Simulation summary

Formula  Space group  Method  Largest principal value of the lattice thermal conductivity tensor at room temperature calculated with the r²SCAN functional [W m⁻¹ K⁻¹]
monoclinic Zr4Sr3BaO12  #6  r2SCAN  2.81